Computed values

Compound & Space group & Method & Result \\
\hline
AgInS2 & R-3m & DFT (r2SCAN) & electron effective mass 0.20 m₀ \\
B4P3N & Imm2 & DFT (LDA) & heat of formation -0.18 eV/atom \\
BOF(010) & Pnma & DFT (r2SCAN) & surface energy σ 0.10 J/m^2 \\
Pd3Si2 & P-3m1 & DFT-PBEsol & V/N 14.8 A^3/atom \\
NaLiCdO2 & P3m1 & MACE-MPA-0 (machine-learned potential) & heat of formation -1.45 eV/atom \\
Ag2Au9Zn & P4/mmm & DFT (r2SCAN) & mean atoms-in-molecules (AIM) basin volume for Ag 15.2 Å3; mean atoms-in-molecules (AIM) basin volume for Au 18.2 Å3; mean atoms-in-molecules (AIM) basin volume for Zn 11.5 Å3 \\
YCuS2 & Pnma & DFT (r2SCAN) & r2SCAN Boltzmann-transport lattice thermal conductivity κl along the best-conducting direction at 300 K 2.03 W/mK \\
Y6Ga2Bi & Immm & DFT (r2SCAN) & maximum integrated spin magnetization within an atomic sphere 0.23 μB \\
SrAs3 & C2/m & r2SCAN+rVV10 shifted to the HSE06 gap & refractive index along the b axis at 589 nm 3.95; refractive index at 589 nm nearly normal to the ab plane 3.97; refractive index for 589 nm light polarised at an angle of 6° to the a-axis 4.32 \\
C12H22N6O10 & P-1 & r2SCAN+rVV10 & bulk modulus K 14 GPa \\
Ti4PTe5 & C2/m & DFT (r2SCAN) & average QTAIM charge of Ti 1.46 e; average QTAIM charge of P -1.87 e; average QTAIM charge of Te -0.79 e \\
Mn3RuPt12 & P4/mmm & DFT (r2SCAN) & shortest Mn–Pt bond length 2.75 Å; nearest-neighbour Pt–Pt distance 2.76 Å; shortest Ru–Pt bond length 2.77 Å \\
MnFe4Ga(10-3) & P-1 & DFT (r2SCAN) & surface energy σ 2.01 J/m^2 \\
CaSiN2 & I-42d & DFT (r2SCAN) & density 3.34 g/cm^3; E_compound − E_competing phases 17 meV atom⁻¹; E_coh 5.51 eV/atom \\
SbP3 & R3 & DFT-PBEsol & lowest zone-center optical phonon frequency (negative if imaginary) 128.6 cm-1; average lattice thermal conductivity at 300 K 6.915 W/mK; κ_lat ⊥ c at 300 K 6.834 W/mK; c-axis lattice thermal conductivity at 300 K 7.076 W/mK; orientation-averaged phonon thermal conductivity at 300 K for isotopically pure material 6.936 W/mK \\
Al2Tl2OSe3 & P3m1 & MACE-MPA-0 (machine-learned potential) & lowest zone-center optical phonon frequency (negative if imaginary) -164.3 cm-1 \\